{"formula": "AlSr2SbTe5", "sg": "Cmc2_1", "xc": "r²SCAN+rVV10 and r²SCAN", "hole Fröhlich parameter αh": 1.32, "hole polaron binding energy [meV]": 20, "hole-polaron mass m_pol [m₀]": 0.46, "effective LO phonon energy ħω_LO [meV]": 15}
{"formula": "α-GaGeTe", "xc": "r²SCAN+rVV10 and r²SCAN", "hole Fröhlich parameter αh": 0.143, "hole polaron binding energy [meV]": 3.4, "hole-polaron mass m_pol [m₀]": 0.19, "effective LO phonon energy ħω_LO [meV]": 24}
{"formula": "Ba5OSe4", "sg": "I4", "xc": "r²SCAN+rVV10 and r²SCAN", "hole Fröhlich parameter αh": 4.76, "hole polaron binding energy [meV]": 104, "effective LO phonon energy ħω_LO [meV]": 20}
{"formula": "Ba2SrCaSe4", "sg": "P2/m", "xc": "r²SCAN+rVV10 and r²SCAN", "hole Fröhlich parameter αh": 2.20, "hole polaron binding energy [meV]": 56, "hole-polaron mass m_pol [m₀]": 0.96, "effective LO phonon energy ħω_LO [meV]": 25}
{"formula": "ordered Sr0.5Ca0.5S", "sg": "P4/nmm", "xc": "r²SCAN+rVV10 and r²SCAN", "hole Fröhlich parameter αh": 2.27, "hole polaron binding energy [meV]": 91, "hole-polaron mass m_pol [m₀]": 1.3, "effective LO phonon energy ħω_LO [meV]": 39}
{"formula": "AsSe2", "sg": "C2", "xc": "r²SCAN+rVV10 and r²SCAN", "hole Fröhlich parameter αh": 0.488, "hole polaron binding energy [meV]": 9.5, "hole-polaron mass m_pol [m₀]": 0.52, "effective LO phonon energy ħω_LO [meV]": 20}
{"formula": "Mg2CaSe3", "sg": "Immm", "xc": "r2SCAN meta-GGA", "hole Fröhlich parameter αh": 1.99, "hole polaron binding energy [meV]": 68, "hole-polaron mass m_pol [m₀]": 0.89, "effective LO phonon energy ħω_LO [meV]": 33}
{"formula": "C10H10O6", "sg": "P-1", "xc": "r²SCAN+rVV10 and r²SCAN", "hole Fröhlich parameter αh": 3.16, "effective LO phonon energy ħω_LO [meV]": 77}
{"formula": "SrGeB2O6", "sg": "R-3", "xc": "r2SCAN meta-GGA", "hole Fröhlich parameter αh": 7.42, "effective LO phonon energy ħω_LO [meV]": 64}
{"formula": "ordered MoSe0.5S1.5", "sg": "P3m1", "xc": "r²SCAN+rVV10 and r²SCAN", "hole Fröhlich parameter αh": 0.019, "hole polaron binding energy [meV]": 0.73, "hole-polaron mass m_pol [m₀]": 0.82}
{"formula": "SnMg2SiP4", "sg": "I-4", "xc": "r2SCAN meta-GGA", "hole Fröhlich parameter αh": 0.467, "hole polaron binding energy [meV]": 23, "effective LO phonon energy ħω_LO [meV]": 48}
{"formula": "ullmannite-type IrSbSe", "sg": "P2_13", "xc": "r2SCAN meta-GGA", "hole Fröhlich parameter αh": 0.213, "hole polaron binding energy [meV]": 5.4, "hole-polaron mass m_pol [m₀]": 0.42, "effective LO phonon energy ħω_LO [meV]": 25}